V(SeO3)2 (P21/c) was studied in r2SCAN+U, where its enthalpy of formation equals -1.4 eV atom⁻¹. Within r2SCAN, In1 Rh2 Y2 (Immm, No. 71) is found to have an enthalpy of formation of -0.8 eV atom⁻¹. Mo4Au (Fmmm) was studied in PET-OMat-S (machine-learned potential), where its enthalpy of formation equals 0.1 eV atom⁻¹. Within r2SCAN, As7 Cd12 Te2 (C2/m, No. 12) is found to have an enthalpy of formation of -0.2 eV atom⁻¹. Within r2SCAN, Li2SrCr2Se5 (P-1) is found to have an enthalpy of formation of -1.3 eV atom⁻¹. Ge3 S2 Se4 (P3m1, No. 156) was studied in LDA (remark: doubtful: it includes the strain energy of another functional's geometry), where its enthalpy of formation equals -0.2 eV atom⁻¹. C2 Hf1 N2 Ti3 (R3m, No. 160) was studied in optB86b-vdW (remark: doubtful: it includes the strain energy of another functional's geometry), where its enthalpy of formation equals -1.5 eV atom⁻¹. Ag2VI3O11 (Pbca) was studied in r2SCAN+D3, where its enthalpy of formation equals -0.8 eV atom⁻¹. Al1 Fe8 Ti3 (R3m, No. 160) was studied in r2SCAN, where its enthalpy of formation equals -0.2 eV atom⁻¹. Cu5 Pt1 (Cm, No. 8) was studied in r2SCAN, where its enthalpy of formation equals -0.1 eV atom⁻¹. Within r2SCAN, As4 C6 Zr9 (P3̄m1, No. 164) is found to have an enthalpy of formation of -1.0 eV atom⁻¹. Within r2SCAN, Mg14NbCu (P-6m2) is found to have an enthalpy of formation of 0.1 eV atom⁻¹. Pd3Au2Sn3 (R-3m) was studied in rev-vdW-DF2 (remark: doubtful: it includes the strain energy of another functional's geometry), where its enthalpy of formation equals -0.1 eV atom⁻¹. Within r2SCAN+rVV10, Cl1 Cs6 Ho21 Te34 (C2/m, No. 12) is found to have an enthalpy of formation of -1.7 eV atom⁻¹. La2GaAl2 (C2/m) was studied in r2SCAN, where its enthalpy of formation equals -0.6 eV atom⁻¹. Within LDA, LiTlO (R-3m) is found to have an enthalpy of formation of -1.4 eV atom⁻¹.